DFT results

trigonal S1 Se7 Ta1 W3 (space group P3m1, no. 156) by GFN1-xTB (tight binding) => unit cell volume 221.0 Å³, number of formula units Z 1, volume per atom 18.42 Å³
tetragonal Ca1 F8 Na2 Pu1 (space group I-4m2, no. 119) by r²SCAN => unit-cell volume 321.1 Å³, number of formula units Z 2
cubic Ba2 O6 Sn1 Ti1 (space group Fm-3m, no. 225) by rigid-ion Morse (force field) => cell volume (Z = 4) 536.0 Å³, volume per atom 13.40 Å³
Hf2TiC3 (space group P-3m1) by r²SCAN => conventional cell volume 70.36 Å³, number of formula units Z 1, volume per atom 11.73 Å³
Mn13Si3 (space group P4mm) by r²SCAN => cell volume V (16 atoms) 200.6 Å³
Fe3Al (space group Fm-3m) by LDA => unit cell volume (Z = 4) 173.3 Å³
tetragonal Fe3 Pt1 (space group P4/mmm, no. 123) by r²SCAN => unit cell volume 51.44 Å³, number of atoms in the cell 4
trigonal Hf1 Mo3 N6 W2 (space group P-3m1, no. 164) by PBEsol => volume of the unit cell 121.5 Å³, number of formula units Z 1
Cs13Fe4O17 (space group P1) by r2SCAN+U => volume of the unit cell 806.1 Å³, number of atoms in the cell 34
tetragonal Co8 Fe4 Ge1 Si3 (space group P4/mmm, no. 123) by PBEsol => conventional cell volume 172.2 Å³, number of atoms in the cell 16
orthorhombic In1 Mo2 Ti1 (space group Cmc2_1, no. 36) by r²SCAN => unit cell volume (Z = 36) 2557 Å³
SrNi2O3 (space group Cmmm) by r²SCAN => conventional cell volume 153.8 Å³, number of formula units Z 2, volume per atom 12.82 Å³
Ag2Ga2S3Se (space group P1) by PBE => unit-cell volume 183.6 Å³, number of formula units Z 1
tetragonal Al1 Ni2 (space group I4/mmm, no. 139) by r²SCAN => unit-cell volume 67.53 Å³, number of formula units Z 2
double perovskite Ba2ZnMoO6 by PBE => unit cell volume (Z = 4) 553.3 Å³, volume per atom 13.83 Å³
monoclinic Cd1 Pb2 Se2 Te1 (space group C2, no. 5) by r²SCAN => unit cell volume 350.6 Å³, number of atoms in the cell 12
orthorhombic Al1 In2 Sb3 (space group C222_1, no. 20) by LDA => unit cell volume 766.2 Å³, number of formula units Z 4, volume per atom 31.93 Å³
tetragonal Cs1 F6 Mn2 (space group P4_12_12, no. 92) by r2SCAN+rVV10 => cell volume V (Z = 4) 576.4 Å³
CSi3 (space group P3m1) by Tersoff (force field) => cell volume V (4 atoms) 57.82 Å³
Ag3Zn (space group R-3m) by PET-OMat-S (machine-learned potential) => cell volume (hexagonal axes, 12 atoms) 205.8 Å³
cubic Bi1 Pd1 (space group Pm-3m, no. 221) by PBEsol => unit cell volume 41.72 Å³, number of formula units Z 1
CoNi3Si8 (space group P4/mmm) by PBEsol => unit-cell volume (Z = 1) 153.7 Å³
trigonal Cd7 Te8 Zn1 (space group P3m1, no. 156) by Stillinger-Weber (force field) => cell volume V (16 atoms) 531.0 Å³, volume per atom 33.19 Å³
trigonal Mn2 O6 Y1 (space group P-31m, no. 162) by r²SCAN => cell volume V 100.8 Å³, number of atoms in the cell 9